Computed values

formula  symmetry  system  functional  remark  result
Ba₂OsO₅  Pnma, No. 62  -  r²SCAN  -  computed band gap 0.08 eV
Th2Al  I4/mcm  -  r²SCAN  -  energy of formation -0.26 eV per atom
Si-Y-O-N glass (cation ratio Si:Y = 69:31, N/(N+O) = 0.5)  -  -  r2SCAN+rVV10  a learned potential made the glass  harmonic heat capacity (100 K) 0.196 J/(g K); harmonic heat capacity (150 K) 0.313 J/(g K); harmonic heat capacity (200 K) 0.413 J/(g K); harmonic heat capacity (250 K) 0.496 J/(g K); harmonic heat capacity (300 K) 0.563 J/(g K); harmonic heat capacity (400 K) 0.663 J/(g K)
Sm₃Ir  Pnma, No. 62  -  r²SCAN  -  nearest neighbours (Sm–Ir) 2.80 Å
Ag₂CdSiSe₂S₂  C2, No. 5  Li substitutional on Cd, in the growth that favours it most  r2SCAN with HSE06 band edges  -  formation energy with Fermi level at valence band top (charge 0) 0.82 eV; formation energy with Fermi level at valence band top (charge -1) 0.97 eV
Cu₂MoO₄ (112̄0) surface  R3̄, No. 148  -  r2SCAN+U+rVV10  -  surface energy 0.55 J/m²
Rb₂TaTe₃  P1̄, No. 2  -  r2SCAN+rVV10  -  bulk over shear modulus 2.20; longitudinal sound speed 2.16 km/s; transverse sound speed 1.15 km/s; mean sound speed 1.28 km/s; Debye temperature 110 K; minimum lattice thermal conductivity 0.21 W/(m K)
Tl₂SrCrCl₆  P1̄, No. 2  -  HSE  -  sizes of the largest moments within atomic spheres (Cr) 3.45 μB
CaPtSb  P6̄m2, No. 187  -  r²SCAN  -  plasma frequency 5.07 eV; rms Fermi velocity 7.81 ×10⁵ m/s; resistivity times mean free path 15.6 ×10⁻¹⁶ Ω m²; lowest plasma frequency 4.47 eV; highest plasma frequency 5.34 eV; resistivity times mean free path along best axis 15.2 ×10⁻¹⁶ Ω m²
HfTa₂Al₂  P4/mbm, No. 127  -  r²SCAN  -  resistivity times mean free path along worst axis 38.4 ×10⁻¹⁶ Ω m²
KGeO6I  P312  -  TM  -  mean electron mass 0.56 electron masses
BaAg₂Al₅  Immm, No. 71  -  r²SCAN  -  interband ε2 (0.5 eV) 31; interband ε2 (0.75 eV) 23; interband ε2 (1 eV) 20; interband ε2 (1.25 eV) 29; interband ε2 (1.5 eV) 28; interband ε2 (2 eV) 36